Simulation summary

Q: What does r2SCAN give for AuPd₇Ge₂ (I4/mmm)?
A: The mean interband ε2 from 800 to 2500 nm is 36.

Task: estimate the r2SCAN result for Cs2PtHg (P-3m1).
Answer: mean interband ε2 from 800 to 2500 nm 6.2

Q: What does r2SCAN give for CuTi₂Si₂ (C2/m)?
A: The mean interband ε2 from 800 to 2500 nm is 30.

Q: What does r2SCAN give for Au₃Ba₂As (Fmmm)?
A: The mean interband ε2 from 800 to 2500 nm is 18.

Task: estimate the r2SCAN result for ZnIrNi₂B (P4/mmm).
Answer: mean interband ε2 from 800 to 2500 nm 45

Q: What does r²SCAN+rVV10 give for BiY₅Te₄ (Immm)?
A: The mean interband ε2 from 800 to 2500 nm is 3.5.

Q: What does r²SCAN+rVV10 give for Bi₂Rh (C2/m)?
A: The mean interband ε2 from 800 to 2500 nm is 33.

Q: What does r2SCAN give for CoZr₂ (Cmcm)?
A: The mean interband ε2 from 800 to 2500 nm is 38.

Q: What does r2SCAN give for W₅V₆Nb (Immm)?
A: The mean interband ε2 from 800 to 2500 nm is 23.

Task: estimate the r2SCAN result for Mg2PdSn2 (I41/amd).
Answer: mean interband ε2 from 800 to 2500 nm 24

Task: estimate the r2SCAN result for GaSc₂Sb (Cmcm).
Answer: mean interband ε2 from 800 to 2500 nm 20

Q: What does r2SCAN give for LaPdPt (Imma)?
A: The mean interband ε2 from 800 to 2500 nm is 43.

Q: What does r2SCAN give for PtHf₂Ge₂ (C2/m)?
A: The mean interband ε2 from 800 to 2500 nm is 33.

Task: estimate the r2SCAN result for GaZrHf (Fmmm).
Answer: mean interband ε2 from 800 to 2500 nm 30

Q: What does r2SCAN give for ZnBa₄ (Pm-3m)?
A: The mean interband ε2 from 800 to 2500 nm is 25.

Q: What does r2SCAN give for PdNi₂CoN (P4/mmm)?
A: The mean interband ε2 from 800 to 2500 nm is 34.

Task: estimate the r²SCAN+rVV10 result for TeSe₂ (Cmmm).
Answer: mean interband ε2 from 800 to 2500 nm 8.8

Q: What does r2SCAN give for L21 AlHfCu₂?
A: The mean interband ε2 from 800 to 2500 nm is 9.4.

Q: What does r2SCAN give for TaHf₂C₃ (Pnma)?
A: The mean interband ε2 from 800 to 2500 nm is 12.

Task: estimate the r2SCAN result for Au₄Pt₂Sr (I4/mmm).
Answer: mean interband ε2 from 800 to 2500 nm 35

Q: What does r2SCAN give for TaMnNiPt (Pmmm)?
A: The mean interband ε2 from 800 to 2500 nm is 31.

Q: What does r2SCAN give for Sc3InAl2 (P4/mmm)?
A: The mean interband ε2 from 800 to 2500 nm is 28.

Q: What does r2SCAN give for SrPt (P63/mmc)?
A: The mean interband ε2 from 800 to 2500 nm is 9.5.

Task: estimate the r2SCAN result for Rh₅Y₂Sb₂ (P4/mmm).
Answer: mean interband ε2 from 800 to 2500 nm 42

Q: What does r2SCAN give for GaSc (P4/mmm)?
A: The mean interband ε2 from 800 to 2500 nm is 31.

Task: estimate the r2SCAN result for Zr₃YC₂S₂ (P3m1).
Answer: mean interband ε2 from 800 to 2500 nm 19

Task: estimate the r2SCAN result for Pt₉Y₂Ba (R-3m).
Answer: mean interband ε2 from 800 to 2500 nm 42

Q: What does r2SCAN give for Al₆HfSc₂ (P6/mmm)?
A: The mean interband ε2 from 800 to 2500 nm is 28.

Task: estimate the r2SCAN result for Cr3C2 (Pnma).
Answer: mean interband ε2 from 800 to 2500 nm 39

Task: estimate the r2SCAN result for In₈Ni₄Y (I4/mmm).
Answer: mean interband ε2 from 800 to 2500 nm 36

Q: What does r2SCAN give for BiHf₄AsP₂ (P-6m2)?
A: The mean interband ε2 from 800 to 2500 nm is 37.

Task: estimate the r2SCAN result for InRhSc (Pnma).
Answer: mean interband ε2 from 800 to 2500 nm 35